First-principles data

When ZrVFe4 (space group F-43m) is calculated with r²SCAN+SOC, the local orbital moment on Zr for spin quantisation along the a axis is -0.016 μB, the local orbital moment on V for spin quantisation along the a axis is -0.058 μB and the local orbital moment on Fe for spin quantisation along the a axis is 0.046 μB.

When Ti₂FeCoPt₂Al₂ (space group P-4m2) is calculated with r²SCAN+SOC, the orbital moment of Ti for c-axis magnetisation is -0.005 μB and the local orbital moment on Ti for spin quantisation along the a axis is 0.000 μB.

We ran r²SCAN+SOC on MnFeIrGa (space group F-43m) and found that its local orbital moment on Mn for spin quantisation along the a axis is 0.039 μB, its local orbital moment on Fe for spin quantisation along the a axis is 0.058 μB, its local orbital moment on Ir for spin quantisation along the a axis is 0.044 μB and its local orbital moment on Ga for spin quantisation along the a axis is 0.005 μB.

We ran r²SCAN+SOC on Cs₂KCrBr₆ (space group Fm-3m) and found that its μ_orb of Cr (spins ∥ [1 1 −1]) is 0.013 μB and its μ_orb of Cr (spins ∥ [1 −1 0]) is 0.013 μB.

When Li₂CrO₂ (space group Immm) is calculated with r²SCAN+SOC, the orbital moment μ_L of Cr for b-axis magnetisation is -0.025 μB.

We ran r²SCAN+SOC on TiCo4Si2 (space group P42/mnm) and found that its orbital moment of Co for c-axis magnetisation is 0.061 μB and its local orbital moment on Co for spin quantisation along the a axis is 0.052 μB.

We ran r²SCAN+SOC on Ni2Pt5Cu2 (space group C2/m) and found that its orbital moment μ_L of Cu for b-axis magnetisation is -0.007 μB.

We ran r²SCAN+SOC on ZrNi₄Rh (space group F-43m) and found that its local orbital moment on Zr for spin quantisation along the a axis is -0.004 μB, its local orbital moment on Ni for spin quantisation along the a axis is 0.026 μB and its local orbital moment on Rh for spin quantisation along the a axis is 0.047 μB.

When Ca₂LaNi₈Pt (space group R-3m) is calculated with r²SCAN+SOC, the orbital moment of La for c-axis magnetisation is -0.003 μB, the orbital moment of Pt for c-axis magnetisation is 0.012 μB and the local orbital moment on Pt for spin quantisation along the a axis is 0.018 μB.

We ran r²SCAN+SOC on CuTiTe2 (space group P21/m) and found that its orbital moment μ_L of Ti for b-axis magnetisation is -0.014 μB.

We ran r²SCAN+SOC on Co₇Ir (space group Fm-3m) and found that its local orbital moment on Ir for spin quantisation along the a axis is 0.094 μB.

When NaEuAlH₆ (space group F-43m) is calculated with r²SCAN+SOC, the local orbital moment on Eu for spin quantisation along the a axis is -0.028 μB.

We ran r²SCAN+SOC on YTiAu₄ (space group P4/mmm) and found that its local orbital moment on Ti for spin quantisation along the a axis is 0.006 μB.

We ran r²SCAN+SOC on AgCoCr4Se8 (space group F-43m) and found that its local orbital moment on Ag for spin quantisation along the a axis is 0.005 μB, its local orbital moment on Co for spin quantisation along the a axis is 0.113 μB and its local orbital moment on Cr for spin quantisation along the a axis is -0.008 μB.

When NiPd₃Cu₄ (space group P4/mmm) is calculated with r²SCAN+SOC, the orbital moment of Ni for c-axis magnetisation is 0.065 μB and the local orbital moment on Ni for spin quantisation along the a axis is 0.062 μB.

We ran r²SCAN+SOC on Hf₂Fe₃Si (space group P6₃/mmc) and found that its orbital moment of Fe for c-axis magnetisation is 0.050 μB and its local orbital moment on Fe for spin quantisation along the a axis is 0.064 μB.